Simulation summary

When cubic gallium arsenide (110) on top of orthorhombic AlGaN2(100) [wurtzite (11-20)] is calculated with r2SCAN+rVV10 with HSE06 band edges, the ΔE_v (GaAs relative to AlGaN2) is 1.95 eV and the ΔE_c (GaAs relative to AlGaN2) is -1.13 eV.

When cubic rubidium oxide (110) on top of tetragonal copper indium diselenide (110) is calculated with r2SCAN+rVV10 with HSE06 band edges, the ΔE_v (Rb2O relative to CuInSe2) is -0.119 eV and the ΔE_c (Rb2O relative to CuInSe2) is 1.89 eV.

When tetragonal cadmium tin phosphide (100) on top of tetragonal InGaAs2(001) [zincblende (100)], fit 3 is calculated with r2SCAN+rVV10 with HSE06 band edges (remark: not checked against measurements), the ΔE_v (CdSnP2 relative to InGaAs2) is -0.42 eV and the ΔE_c (CdSnP2 relative to InGaAs2) is 0.22 eV.

When rhombohedral strontium nitride iodide (10-14) on top of cubic titanium nickel tin (110) is calculated with r2SCAN+rVV10 with HSE06 band edges, the ΔE_v (Sr2NI relative to TiNiSn) is -1.68 eV and the ΔE_c (Sr2NI relative to TiNiSn) is 0.52 eV.

When tetragonal InGaSb2(112) [zincblende (110)] on top of chalcopyrite silver aluminum telluride (110), fit 2 is calculated with r2SCAN+rVV10 with HSE06 band edges (remark: not checked against measurements), the ΔE_v (InGaSb2 relative to AgAlTe2) is 0.93 eV and the ΔE_c (InGaSb2 relative to AgAlTe2) is -0.92 eV.

When P63/mmc BN(0001) on P63/mmc SrAgP(0001) is calculated with r2SCAN+rVV10 with HSE06 band edges, the ΔE_v (BN relative to SrAgP) is -5.37 eV and the ΔE_c (BN relative to SrAgP) is -0.799 eV.

When cubic cesium lead chloride (100) on top of tetragonal copper indium sulfide (110), fit 2 is calculated with r2SCAN+rVV10 with HSE06 band edges, the ΔE_v (CsPbCl3 relative to CuInS2) is -0.188 eV and the ΔE_c (CsPbCl3 relative to CuInS2) is 0.176 eV.

When tetragonal calcium molybdate (101) on top of CaFe2O4-type strontium indate (001) is calculated with r2SCAN+rVV10 with HSE06 band edges, the ΔE_v (CaMoO4 relative to SrIn2O4) is -1.00 eV and the ΔE_c (CaMoO4 relative to SrIn2O4) is 0.33 eV.

We ran r2SCAN+rVV10 with HSE06 band edges on cubic beryllium sulfide (100) on top of orthorhombic bismuth trifluoride (010) and found that its ΔE_v (BeS relative to BiF3) is 2.69 eV.

When P-3m1 MgO2H2(0001) on P42/mnm MgF2(110), fit 2 is calculated with r2SCAN+rVV10 with HSE06 band edges, the ΔE_v (MgO2H2 relative to MgF2) is 5.35 eV and the ΔE_c (MgO2H2 relative to MgF2) is 2.26 eV.

When P63/mmc BN(0001) on P4/nmm ThOTe(001) is calculated with r2SCAN+rVV10 with HSE06 band edges, the ΔE_v (BN relative to ThOTe) is -1.03 eV and the ΔE_c (BN relative to ThOTe) is 3.95 eV.

When orthorhombic sodium tetrafluoroaluminate (010) on top of hexagonal zinc oxide (11-20) is calculated with r2SCAN+rVV10 with HSE06 band edges, the ΔE_v (NaAlF4 relative to ZnO) is -3.54 eV and the ΔE_c (NaAlF4 relative to ZnO) is 3.23 eV.

When F-43m ZnSe(110) on Pm-3m KMgH3(110) is calculated with r2SCAN+rVV10 with HSE06 band edges, the ΔE_v (ZnSe relative to KMgH3) is 1.41 eV and the ΔE_c (ZnSe relative to KMgH3) is 0.139 eV.

We ran r2SCAN+rVV10 with HSE06 band edges on Cmc21 Cs2Se3(110) on I-42d CuInSe2(101) and found that its ΔE_v (Cs2Se3 relative to CuInSe2) is -0.125 eV and its ΔE_c (Cs2Se3 relative to CuInSe2) is 0.772 eV.

When cubic barium fluoride (111) on top of trigonal calcium iodide (0001) is calculated with r2SCAN+rVV10 with HSE06 band edges, the ΔE_v (BaF2 relative to CaI2) is -2.01 eV and the ΔE_c (BaF2 relative to CaI2) is 2.55 eV.

When Fd-3m Si(110) on F-43m CuCl(110) is calculated with r2SCAN+rVV10 with HSE06 band edges (remark: this method missed its lab check), the ΔE_v (Si relative to CuCl) is 0.83 eV and the ΔE_c (Si relative to CuCl) is -0.42 eV.

We ran r2SCAN+rVV10 with HSE06 band edges on titanium dioxide (100) (P4_2/mnm) on top of cubic zinc sulfide (110) and found that its ΔE_v (TiO2 relative to ZnS) is -1.73 eV and its ΔE_c (TiO2 relative to ZnS) is -1.76 eV.

When trigonal hafnium disulfide (0001) on top of cubic germanium telluride (111) is calculated with r2SCAN+rVV10 with HSE06 band edges, the ΔE_v (HfS2 relative to GeTe) is -1.88 eV and the ΔE_c (HfS2 relative to GeTe) is -0.32 eV.

We ran r2SCAN+rVV10 with HSE06 band edges on hexagonal tungsten diselenide (0001) on top of rhombohedral scandium chloride (0001) and found that its ΔE_v (WSe2 relative to ScCl3) is 3.98 eV and its ΔE_c (WSe2 relative to ScCl3) is 0.25 eV.

We ran r2SCAN+rVV10 with HSE06 band edges on P42/mnm MgF2(100) on I4/mmm Ba2ZrO4(001) and found that its ΔE_v (MgF2 relative to Ba2ZrO4) is -3.98 eV and its ΔE_c (MgF2 relative to Ba2ZrO4) is 1.04 eV.

We ran r2SCAN+rVV10 with HSE06 band edges on cuprite cuprous oxide (111) on top of zircon-type calcium chromate (110) and found that its ΔE_v (Cu2O relative to CaCrO4) is 2.45 eV and its ΔE_c (Cu2O relative to CaCrO4) is 0.84 eV.

When hexagonal zinc sulfide (10-10) [4H polytype] on top of tetragonal AlInP2(100) [zincblende (110)] is calculated with r2SCAN+rVV10 with HSE06 band edges, the ΔE_v (ZnS relative to AlInP2) is -0.44 eV and the ΔE_c (ZnS relative to AlInP2) is 0.82 eV.

We ran r2SCAN+rVV10 with HSE06 band edges on anti-bixbyite magnesium phosphide (110) on top of cubic barium selenide (100) and found that its ΔE_v (Mg3P2 relative to BaSe) is 0.62 eV and its ΔE_c (Mg3P2 relative to BaSe) is 0.19 eV.

When C2/m Ga4GeO8(001) on P-4m2 AlInAs2(100) [zincblende (110)] is calculated with r2SCAN+rVV10 with HSE06 band edges, the ΔE_v (Ga4GeO8 relative to AlInAs2) is -3.26 eV and the ΔE_c (Ga4GeO8 relative to AlInAs2) is -0.41 eV.

We ran r2SCAN+rVV10 with HSE06 band edges on cubic Cu3VS4(110) on top of cubic xenon(110) and found that its ΔE_v (Cu3VS4 relative to Xe) is 3.29 eV and its ΔE_c (Cu3VS4 relative to Xe) is -1.68 eV.

We ran r2SCAN+rVV10 with HSE06 band edges on cubic SrN2O6(100) on top of cubic calcium oxide (100) and found that its ΔE_v (SrN2O6 relative to CaO) is -3.97 eV and its ΔE_c (SrN2O6 relative to CaO) is -3.50 eV.

We ran r2SCAN+rVV10 with HSE06 band edges on monoclinic Ba2ZnO3(001) on top of hexagonal copper scandium oxide (11-20) and found that its ΔE_v (Ba2ZnO3 relative to CuScO2) is -1.24 eV and its ΔE_c (Ba2ZnO3 relative to CuScO2) is -0.424 eV.

We ran r2SCAN+rVV10 with HSE06 band edges on orthorhombic magnesium heptaboride (010) on top of cubic indium phosphide (110) and found that its ΔE_v (MgB7 relative to InP) is 0.359 eV and its ΔE_c (MgB7 relative to InP) is 1.13 eV.

We ran r2SCAN+rVV10 with HSE06 band edges on orthorhombic tin monosulfide (100) on top of rhombohedral MgAl2Se4(0001) and found that its ΔE_v (SnS relative to MgAl2Se4) is 0.77 eV.

When orthorhombic antimony trisulfide (100) on top of cubic aluminum phosphide (110) is calculated with r2SCAN+rVV10 with HSE06 band edges, the ΔE_v (Sb2S3 relative to AlP) is -0.202 eV and the ΔE_c (Sb2S3 relative to AlP) is -0.683 eV.

We ran r2SCAN+rVV10 with HSE06 band edges on orthorhombic GeAsSe(001) on top of tetragonal mercuric iodide (001) and found that its ΔE_v (GeAsSe relative to HgI2) is 0.24 eV and its ΔE_c (GeAsSe relative to HgI2) is 0.74 eV.

When tetragonal InGaAs2(100) [zincblende (110)] on top of half-Heusler VFeSb(110) is calculated with r2SCAN+rVV10 with HSE06 band edges, the ΔE_v (InGaAs2 relative to VFeSb) is -0.23 eV and the ΔE_c (InGaAs2 relative to VFeSb) is -1.12 eV.